DFT results

crystal; space group; method; remark; magnetic moment [μB/formula unit]
intermetallic Co₂NiGa₃; No. 164; DFT-PBE; -; 1.47
ZnTmAsS; No. 166; DFT (r2SCAN); 4f moments left out; 0.00
Ce2Ir3PdSi4; P-4m2; HSE12; another spin order may be lower; 1.81
Ir2As5O12; C2/m; DFT-PBEsol; another spin order may be lower; 0.60
Hf2ZrMoO; P4/mmm; DFT (r2SCAN); -; 0.00
Cs₂Al₂O₉P₂; No. 2; DFT (r2SCAN); -; 0.00
Zn₃Se₂S; No. 36; r2SCAN+rVV10; -; 0.00
Fe2Co4InSi; R-3m; DFT-PBE; another spin order may be lower; 10.68
SrCa3Ni13; R3m; DFT (r2SCAN); the magnetic order is undecided; 0.00
Zr₂Y₂O₆ClF; No. 160; r2SCAN+rVV10; -; 0.00
Fe2SSe; C222; DFT-PBEsol; -; 0.00
VTiO4; Cmmm; DFT (r2SCAN); -; 1.00
magnesium cadmium telluride MgCd₂Te₃; No. 44; hybrid DFT (HSE06); -; 0.00
ferrous metasilicate orthopyroxene; -; MS2; in its own antiferromagnetic order; 0.00
CrKOF₄; No. 79; r2SCAN+U; -; 1.00
scandium gallium sulfide ScGa₃S₆; No. 146; DFT (r2SCAN); -; 0.00
scandium magnesium titanium boride Sc₈MgTi₉B₃₆; No. 166; DFT (r2SCAN); -; 0.00
Na3Y2UTe6; C2/m; r2SCAN+rVV10; -; 0.00
iron gallium silicide Fe₃Ga₃Si₂; No. 2; DFT (r2SCAN); -; 0.00
lanthanum yttrium ruthenium silicide LaYRu₄Si₄; No. 129; DFT (r2SCAN); -; 0.00
intermetallic Dy₂Tl; No. 59; DFT (r2SCAN); "4f moments left out; the magnetic order is undecided"; 0.88
magnesium manganese selenide Mg₂MnSe₃; No. 44; hybrid DFT (HSE06); not the ground state; 5.00
magnesium manganese zinc oxide MgMn₉Zn₂O₁₆; No. 5; PBE+U; another spin order may be lower; 5.01
yttrium scandium oxide Y₃ScO₆; No. 206; DFT (r2SCAN); -; 0.00
Mn₂Na₂B₂O₇; No. 9; PBE+U; another spin order may be lower; 8.00
intermetallic NbPdAu₂; No. 59; DFT (r2SCAN); -; 0.00
intermetallic Sc₃MnPb₂; No. 164; PBEsol+SOC; another spin order may be lower; 2.13
Ta₃BC₂; No. 63; DFT (r2SCAN); -; 0.00
vanadyl molybdate; No. 85; revPBE; in its own antiferromagnetic order; 0.00
CoPd3Ni2; Amm2; DFT (LDA); another spin order may be lower; 4.43
zirconium indium carbide Zr₃InC; No. 221; DFT (r2SCAN); -; 0.00
SeSO4Cl2; P1; rev-vdW-DF2; -; 0.00